[PET-OMat-S (machine-learned potential)] SnPtS2Se2 (space group P3m1, no. 156), Cl_S (site 2 of 2), 1 in every 8 substituted (remark: doubtful: it includes the strain energy of another functional's geometry): substitution energy E_sub = -0.6 eV
[DFT (PBE)] ordered CsNaTe0.5S0.5 (space group P4mm, no. 99), Sb_S, 1 in every 4 substituted: substitution energy E_sub = 2.5 eV
[DFT (PBE)] Mo3Al2C (space group P4132), N substituting for C, 1 in 4 (remark: doubtful: it includes the strain energy of another functional's geometry): substitution energy E_sub = -0.8 eV
[PET-MAD-S 1.6 (machine-learned potential)] Ti3CN2 (space group P-1, no. 2), F_N (site 3 of 3), 1 in every 12 substituted: substitution energy E_sub = -0.8 eV
[MACE-MPA-0 (machine-learned potential)] HfNi2Si2 (space group I4/mmm, no. 139), Au_Ni, 1 in every 10 substituted: substitution energy E_sub = 1.5 eV
[DFT (PBEsol)] ordered Hf0.25Zr0.25Ti0.5Si (space group P-1, no. 2), Ge_Si (next to 1 Hf, 2 Si, 4 Ti and 2 Zr), 1 in every 16 substituted: substitution energy E_sub = 0.3 eV
[DFT (PBEsol)] ordered In0.5Ga0.5Sb (space group P1, no. 1), As_Sb (next to 2 Ga and 2 In), 1 in every 18 substituted: substitution energy E_sub = -0.2 eV
[PET-OMat-S (machine-learned potential)] Mg4AsCl5 (space group P31m), Br substituting for Cl (site 2 of 2), 1 in 15: substitution energy E_sub = 0.7 eV
[DFT (PBE)] V3Co (space group Pm-3n), Mn substituting for Co, 1 in 8: substitution energy E_sub = 0.1 eV
[DFT (PBE)] LaPtSb (space group F-43m, no. 216), Sn_Sb, 1 in every 8 substituted: substitution energy E_sub = 0.7 eV
[DFT (PBE)] Ti3Ta3Al2C4 (space group P3m1, no. 156), Ge_Al (next to 6 Al and 6 Ta), 1 in every 8 substituted (remark: doubtful): substitution energy E_sub = 0.4 eV
[PET-OMat-S (machine-learned potential)] LiPd2Sn (space group Fm-3m, no. 225), Au_Li, 1 in every 8 substituted: substitution energy E_sub = 1.1 eV
[DFT (PBE)] NiSi2 (space group Fm-3m), Ge substituting for Si, 1 in 16: substitution energy E_sub = 0.5 eV
[RPBE] HfSiO4 (space group F-43m, no. 216), Ag_Si, 1 in every 4 substituted: substitution energy E_sub = 11.7 eV
[DFT (PBE)] NbSiC2 (space group P3m1, no. 156), N_C (site 1 of 6), 1 in every 18 substituted: substitution energy E_sub = -1.2 eV
[MACE-MPA-0 (machine-learned potential)] Ba3HfTi2O9 (space group Pmm2, no. 25), Cl_O (site 5 of 6), 1 in every 18 substituted: substitution energy E_sub = 3.3 eV
[DFT (PBEsol)] FeCu4Al5 (space group P4/mmm, no. 123), Ru_Fe, 1 in every 4 substituted: substitution energy E_sub = -0.6 eV
[r2SCAN meta-GGA] ordered Ta0.4Nb0.6C (space group R-3m, no. 166), Bi_Ta, 1 in every 8 substituted: substitution energy E_sub = 7.7 eV
[vdW-DF-cx] Li2PdAl (space group F-43m, no. 216), Hg_Al, 1 in every 8 substituted (remark: doubtful: it includes the strain energy of another functional's geometry): substitution energy E_sub = -0.1 eV
[WC] Ga4Al2As5Sb (space group P3m1, no. 156), Te_As (site 2 of 5), 1 in every 15 substituted (remark: doubtful: it includes the strain energy of another functional's geometry): substitution energy E_sub = 0.8 eV
[DFT (PBEsol)] Heusler VFe2Al, Mn_Fe, 1 in every 16 substituted: substitution energy E_sub = 0.4 eV
[WC] W2MoSi6 (space group C222, no. 21), Ta_W, 1 in every 8 substituted (remark: doubtful: it includes the strain energy of another functional's geometry): substitution energy E_sub = -0.6 eV
[optB88-vdW] AlB2-type HfB2, vanadium atom occupying a Hf lattice site, 1 in every 8 substituted (remark: doubtful: it includes the strain energy of another functional's geometry): substitution energy E_sub = 1.6 eV
[DFT (PBEsol)] TiTaNb2N4 (space group P3m1, no. 156), Bi_Ta, 1 in every 4 substituted: substitution energy E_sub = 7.2 eV